{"formula": "cubic Al4Li4SiGe3", "sg": "P-43m, #215", "xc": "PET-OMAD-S (machine-learned potential)", "unit-cell volume [Å³]": 209.6, "number of formula units Z": 1}
{"formula": "orthorhombic InMg2Sc", "sg": "Amm2, #38", "xc": "DFT-r2SCAN", "unit-cell volume [Å³]": 356.6, "number of atoms in the cell": 16}
{"formula": "cubic SnK4Te4", "sg": "P-43m, #215", "xc": "SevenNet-0 (machine-learned potential)", "unit-cell volume (Z = 1) [Å³]": 394.5}
{"formula": "rhombohedral MoY6O12", "sg": "R-3, #148", "xc": "DFT-r2SCAN", "unit-cell volume (hexagonal axes, 57 atoms) [Å³]": 767.8, "volume per atom [Å³]": 13.47}
{"formula": "1T-tin diselenide", "xc": "r2SCAN+D3(BJ)", "unit-cell volume [Å³]": 78.89, "number of atoms in the cell": 3}
{"formula": "tetragonal CdGaFe6", "sg": "P4/mmm, #123", "xc": "PET-OMat-S (machine-learned potential)", "unit-cell volume (8 atoms) [Å³]": 103.9}
{"formula": "orthorhombic PtKO2", "sg": "Cmcm, #63", "xc": "DFT-r2SCAN", "unit-cell volume (Z = 4) [Å³]": 308.8}
{"formula": "hexagonal tantalum diselenide (TaSe2)", "sg": "P6_3/mmc, #194", "xc": "optB88-vdW", "unit-cell volume (6 atoms) [Å³]": 138.1}
{"formula": "hexagonal AuAcSi", "sg": "P6_3/mmc, #194", "xc": "DFT-r2SCAN", "unit-cell volume (6 atoms) [Å³]": 151.4}
{"formula": "InGaAlP3", "sg": "Imm2", "xc": "PET-OMat-S (machine-learned potential)", "unit-cell volume [Å³]": 271.1, "number of formula units Z": 2, "volume per atom [Å³]": 22.59}
{"formula": "alpha-tantalum hemicarbide", "sg": "P-3m1, #164", "xc": "DFT-r2SCAN", "unit-cell volume [Å³]": 41.40, "number of formula units Z": 1, "volume per atom [Å³]": 13.80}
{"formula": "In2PAs", "sg": "Pmn21", "xc": "GFN1-xTB (tight binding)", "unit-cell volume [Å³]": 218.0, "number of atoms in the cell": 8}